{"formula": "NbVO4", "sg": "C2", "xc": "r2SCAN+U", "formation energy [eV/atom]": -2.77}
{"formula": "Ca15Cu16VO32 (calcium copper vanadium oxide)", "sg": "#42", "xc": "r2SCAN+U", "formation energy [eV/atom]": -2.01}
{"formula": "CaMgSi (calcium magnesium silicide)", "sg": "#216", "xc": "PET-OMAD-S (machine-learned potential)", "formation energy [eV/atom]": -0.37}
{"formula": "CsH3P2O6", "sg": "#2", "xc": "r²SCAN", "formation energy [eV/atom]": -1.81}
{"formula": "RbLiRhCl6", "sg": "C2", "xc": "r2SCAN+rVV10", "formation energy [eV/atom]": -1.38}
{"formula": "Pm6CrSi2S14", "sg": "#1", "xc": "r²SCAN", "formation energy [eV/atom]": -1.89}
{"formula": "TaNi6Zn intermetallic", "sg": "#187", "xc": "r²SCAN", "formation energy [eV/atom]": -0.19}
{"formula": "Sm2Rh3Ge5 (samarium rhodium germanide)", "sg": "#72", "xc": "r²SCAN", "formation energy [eV/atom]": -0.87}
{"formula": "CsLiAlF5", "sg": "Imma", "xc": "r2SCAN+rVV10", "formation energy [eV/atom]": -3.55}
{"formula": "perovskite SrHfS3", "xc": "r²SCAN", "formation energy [eV/atom]": -2.09}
{"formula": "ordered Sn0.25Ge0.5Si0.25Se0.25S1.75", "sg": "#1", "xc": "HSE", "formation energy [eV/atom]": -0.45}
{"formula": "V5Sb4 (vanadium antimonide)", "sg": "#87", "xc": "r²SCAN", "formation energy [eV/atom]": -0.21}
{"formula": "LaAgGa2Al intermetallic", "sg": "#119", "xc": "BEEF-vdW", "formation energy [eV/atom]": -0.48}
{"formula": "NaAl5Ti2O12", "sg": "Pbam", "xc": "r²SCAN", "formation energy [eV/atom]": -3.23}
{"formula": "CrTeO6", "sg": "#123", "xc": "r²SCAN", "formation energy [eV/atom]": -0.95}
{"formula": "Ag2SbCl8", "sg": "#12", "xc": "r2SCAN+rVV10", "formation energy [eV/atom]": -0.72}
{"formula": "Mo3S2Se4", "sg": "#164", "xc": "rVV10", "formation energy [eV/atom]": -0.48}
{"formula": "In2TeSe", "sg": "Ima2", "xc": "TM", "remark": "doubtful: it includes the strain energy of another functional's geometry", "formation energy [eV/atom]": -0.36}
{"formula": "Ba3SrZn4", "sg": "P4/mmm", "xc": "r²SCAN", "formation energy [eV/atom]": -0.16}
{"formula": "Cr0.5Ru0.5O2", "sg": "P42/mnm", "case": "random alloy", "xc": "r2SCAN+U", "formation energy [eV/atom]": -1.69}
{"formula": "MgZr4InN2", "sg": "P-6m2", "xc": "r²SCAN", "formation energy [eV/atom]": -1.10}
{"formula": "CsMo3Cl7", "sg": "P-31c", "xc": "r2SCAN+rVV10", "formation energy [eV/atom]": -1.44}
{"formula": "BaCo2(AsO4)2", "sg": "#148", "xc": "r2SCAN+U", "formation energy [eV/atom]": -1.86}
{"formula": "LuAlBr6 (lutetium aluminum bromide)", "sg": "#5", "xc": "DFT-LDA", "remark": "doubtful: it includes the strain energy of another functional's geometry", "formation energy [eV/atom]": -1.77}
{"formula": "KSeO2F", "sg": "#11", "xc": "r2SCAN+rVV10", "formation energy [eV/atom]": -1.69}
{"formula": "TbPt2Sn", "sg": "P63/mmc", "xc": "r²SCAN", "formation energy [eV/atom]": -1.09}
{"formula": "RbO2H2F", "sg": "#113", "xc": "r²SCAN", "formation energy [eV/atom]": -1.36}
{"formula": "SrCu2Sb2 (strontium copper antimonide)", "sg": "#12", "xc": "r²SCAN", "formation energy [eV/atom]": -0.50}
{"formula": "stephanite (Ag5SbS4)", "xc": "rVV10", "formation energy [eV/atom]": -0.12}
{"formula": "W3TaS2Se4Te2", "sg": "#156", "xc": "r2SCAN+D3(BJ)", "formation energy [eV/atom]": -0.60}
{"formula": "Rb2Al2V2O9 (rubidium aluminum vanadium oxide)", "sg": "#2", "xc": "r²SCAN", "formation energy [eV/atom]": -2.77}
{"formula": "GdTiO3", "sg": "P63/mmc", "xc": "GGA-PBEsol", "formation energy [eV/atom]": -3.25}